First-principles data

At the r2SCAN+rVV10 level, cubic Si (111) covered by orthorhombic BaPdS2 (010) shows a shortest distance across of 2.22 Å.